DFT results

HgIBr [P2_12_12_1] was studied in r2SCAN, where its enthalpy of formation equals -0.46 eV atom⁻¹.
K4Ga3AlSi4O16 [I-4] was studied in PBEsol, where its enthalpy of formation equals -2.47 eV atom⁻¹.
Experimentally, FeO (wüstite, Fm-3m) has a formation enthalpy of -272 kJ/mol (298.15 K, actual composition about Fe0.95O). FeO [P-1] was studied in r2SCAN+U, where its enthalpy of formation equals -1.41 eV atom⁻¹.
Ca3Co7Ni2B6 [Cmmm] was studied in r2SCAN, where its enthalpy of formation equals -0.24 eV atom⁻¹.
In the lab, TeO3 (R-3c) shows a formation enthalpy of -352 kJ/mol, or -0.911 eV/atom. TeO3 [R32] was studied in PBE, where its enthalpy of formation equals -0.61 eV atom⁻¹.
Within PBE, Ag2PdO2 [Immm] is found to have an enthalpy of formation of -0.18 eV atom⁻¹.
Within r2SCAN, LiLa2Sb4 [P-4m2] is found to have an enthalpy of formation of -0.95 eV atom⁻¹.
Within r2SCAN, Li2Pt2B [P4/mbm] is found to have an enthalpy of formation of -0.64 eV atom⁻¹.